Compound  Functional  Remark  Tunneling current density at breakdown (log10) [A/cm²]
cubic (3C) SiC film 10 microns thick with a dopant density of 1 x 10^16 cm^-3  VASP (mBJ)  an upper limit  -20